DFT results

Task: estimate the r2SCAN meta-GGA result for MoGdN₃ in C2/c.
Answer: C_V,m at 50 K 19.0 J/(mol K), C_V,m at 100 K 43.5 J/(mol K), C_V,m at 200 K 75.0 J/(mol K), C_V,m at 298 K 92.5 J/(mol K), C_V,m at 600 K 113.5 J/(mol K) and C_V,m at 1000 K 120.5 J/(mol K)

Task: estimate the r2SCAN+rVV10 result for NbV2Se4S2 in P3m1.
Answer: E above hull 49 meV per atom, cohesive energy 4.70 eV per atom, N(E_F) 0.24 per eV per atom, γ_band 5.04 mJ/(mol K²) and density 5.08 g/cc

Q: What does r2SCAN meta-GGA give for Sn₃Rh₉Ca₃Si₂ in P6̄2m?
A: The E above hull is 0.0 meV per atom, the cohesive energy is 5.11 eV per atom, the N(E_F) is 0.36 per eV per atom, the γ_band is 14.4 mJ/(mol K²), the density is 8.44 g/cc and the ΔH_f (incl. SOC) is -0.731 eV per atom.

Task: estimate the PBEsol+DMFT result for CoDySi in P4/nmm.
Answer: electronic specific heat coefficient 9.570 mJ/(mol K²)

Q: What does PBEsol+DMFT give for Al₂AuNi₃ in P6/mmm (on the lattice of Ni3AuIn2)?
A: The electronic specific heat coefficient is 16.920 mJ/(mol K²).

Task: estimate the PBEsol+DMFT result for NbAsS in Immm (-3% uniaxial strain along [001]).
Answer: electronic specific heat coefficient 6.534 mJ/(mol K²)

Q: What does PBEsol+DMFT give for MoTiN in P4/nmm?
A: The electronic specific heat coefficient is 3.747 mJ/(mol K²).

Q: What does PBEsol+DMFT give for RhNaCl₆ in R3̄?
A: The electronic specific heat coefficient is 20.304 mJ/(mol K²).

Q: What does PBEsol+DMFT give for Ti₂O in P4₂/mnm (on the lattice of Zr2O)?
A: The electronic specific heat coefficient is 9.477 mJ/(mol K²).

Q: What does PBEsol+DMFT give for PtCo₇ in Fm3̄m?
A: The electronic specific heat coefficient is 112.80 mJ/(mol K²).

Q: What does r2SCAN+rVV10 give for SnY₃Te₂ in Immm?
A: The E above hull is 0.0 meV per atom, the cohesive energy is 5.01 eV per atom, the N(E_F) is 0.31 per eV per atom, the γ_band is 4.44 mJ/(mol K²), the density is 6.02 g/cc and the ΔH_f (incl. SOC) is -1.421 eV per atom.

Q: What does r2SCAN, harmonic, at constant volume give for ordered Cs₀.₅Rb₀.₅Bi in P2₁2₁2₁?
A: The C_V(298 K) from r2SCAN harmonic phonons is 49.4 J/(mol K).

Task: estimate the r2SCAN meta-GGA result for Co₃Fe in Pmma.
Answer: E above hull 30 meV per atom, cohesive energy 4.79 eV per atom, N(E_F) 0.77 per eV per atom, γ_band 7.24 mJ/(mol K²) and density 8.64 g/cc

Task: estimate the PBEsol+DMFT result for Sn₄Ir₂Mn in R3̄m (on the lattice of MnIr2Al4).
Answer: electronic specific heat coefficient 5.082 mJ/(mol K²)

Q: What does r2SCAN meta-GGA give for Ce4Ni6Al23 in C2/m?
A: The E above hull is 0.0 meV per atom, the cohesive energy is 4.35 eV per atom, the N(E_F) is 0.43 per eV per atom, the γ_band is 33.7 mJ/(mol K²) and the density is 4.63 g/cc.

Q: What does PBEsol+DMFT give for Nb₂PtS₆ in P1̄ (C2/m order)?
A: The electronic specific heat coefficient is 11.772 mJ/(mol K²).

Q: What does r2SCAN meta-GGA give for CuPd₆Ba₂P in R3̄m?
A: The E above hull is 89 meV per atom, the cohesive energy is 4.14 eV per atom, the N(E_F) is 0.16 per eV per atom, the γ_band is 3.7 mJ/(mol K²) and the density is 8.13 g/cc.

Task: estimate the r2SCAN+rVV10 result for non-crystalline 75.8TiO₂–24.2La₂O₃ (mol%) (remark: a learned potential made the glass).
Answer: vibrational entropy at 300 K 2.44 k_B per atom and zero-point energy 66.6 meV per atom

Task: estimate the PBEsol+DMFT result for TiSc₂C₂ in C2/c.
Answer: electronic specific heat coefficient 7.060 mJ/(mol K²)

Q: What does harmonic phonons in HSE06 (as a correction to r2SCAN's) give for AlVO4 in P-1?
A: The vibrational contribution to the entropy at T = 298 K at the HSE06 level is 88.2 J/(mol K), the C_V (298 K, harmonic, HSE06) is 100.8 J/(mol K), the upper-to-lower edge frequency ratio of the lowest phonon band gap (HSE06, 1 if no gap) is 1.03, the HSE06 highest zone-center phonon frequency without the non-analytical correction is 1090 cm-1, the minimum phonon frequency ω_min from the HSE06 hybrid functional (negative if imaginary, otherwise 0) is 0 cm-1 and the lowest zone-center optical phonon frequency (HSE06, imaginary shown as negative) is 104 cm-1.

Q: What does r2SCAN+rVV10 give for SnAg₂SrSe₄ in I222?
A: The entropy of lattice vibrations at 50 K is 76.8 J/(mol K), the entropy of lattice vibrations at 100 K is 168.0 J/(mol K), the entropy of lattice vibrations at 200 K is 288.0 J/(mol K), the entropy of lattice vibrations at 298 K is 364.0 J/(mol K), the entropy of lattice vibrations at 600 K is 500.8 J/(mol K) and the entropy of lattice vibrations at 1000 K is 602.4 J/(mol K).

Task: estimate the r2SCAN meta-GGA result for YHfB4 in P6/mmm.
Answer: E above hull 0.0 meV per atom, cohesive energy 6.74 eV per atom, N(E_F) 0.21 per eV per atom, γ_band 2.94 mJ/(mol K²), density 7.88 g/cc and ΔH_f (incl. SOC) -0.861 eV per atom

Task: estimate the PBEsol+DMFT result for Pt2Ni2CuRu3 in Fmmm (-2% biaxial strain in the (001) plane).
Answer: electronic specific heat coefficient 39.744 mJ/(mol K²)

Q: What does r2SCAN+U give for BaMnGaF7 in C2/c?
A: The entropy of lattice vibrations at 50 K is 26 J/(mol K), the entropy of lattice vibrations at 100 K is 80 J/(mol K), the entropy of lattice vibrations at 200 K is 184 J/(mol K), the entropy of lattice vibrations at 298 K is 264 J/(mol K), the entropy of lattice vibrations at 600 K is 425 J/(mol K) and the entropy of lattice vibrations at 1000 K is 549 J/(mol K).

Task: estimate the PET-OMat, harmonic, on a structure that the potential relaxed and DFT didn't result for TiCoLa₂S₅ in Cmc2₁.
Answer: upper edge divided by lower edge of the lowest-frequency gap in the phonon spectrum computed with a machine-learning force field (1 without a gap) 1.07, vibrational zero-point energy calculated with a machine learning force field 36.2 meV per atom and harmonic lattice entropy at 298 K from ML force field phonons 274.5 J/(mol K)

Task: estimate the r2SCAN+rVV10 result for BaAl2S4 in I422.
Answer: C_V,m at 50 K 39.9 J/(mol K), C_V,m at 100 K 83.3 J/(mol K), C_V,m at 200 K 130.9 J/(mol K), C_V,m at 298 K 151.2 J/(mol K), C_V,m at 600 K 168.0 J/(mol K) and C_V,m at 1000 K 172.2 J/(mol K)

Q: What does r2SCAN meta-GGA give for GaAg₅Sc₆ in Cmmm?
A: The E above hull is 5 meV per atom, the cohesive energy is 3.79 eV per atom, the N(E_F) is 0.66 per eV per atom, the γ_band is 18.7 mJ/(mol K²) and the density is 6.16 g/cc.

Task: estimate the r2SCAN+rVV10 result for Bi₅InCa₂ in Cmmm.
Answer: E above hull 83 meV per atom, cohesive energy 2.90 eV per atom, N(E_F) 0.56 per eV per atom, γ_band 10.64 mJ/(mol K²), density 8.75 g/cc and ΔH_f (incl. SOC) -0.437 eV per atom

Task: estimate the r2SCAN meta-GGA result for Pt₂Sn₃ with 1/8 of the Pt sublattice occupied by Zn.
Answer: relative volume of formation -3.54 %, formation energy -0.5111 eV/atom and formation energy relative to competing phases 0.0263 eV/atom

Task: estimate the PBEsol+DMFT result for a VMgN₂(112̄0) slab in R3̄m (5.8 Å film).
Answer: electronic specific heat coefficient 9.796 mJ/(mol K²)

Q: What does PBEsol+DMFT give for Ir₂NbTiY in I4̄m2?
A: The electronic specific heat coefficient is 8.280 mJ/(mol K²).

Task: estimate the r2SCAN+rVV10 result for BaSbBr in P2₁/m.
Answer: C_V,m at 50 K 42.6 J/(mol K), C_V,m at 100 K 63.9 J/(mol K), C_V,m at 200 K 72.0 J/(mol K), C_V,m at 298 K 73.5 J/(mol K), C_V,m at 600 K 74.4 J/(mol K) and C_V,m at 1000 K 74.7 J/(mol K)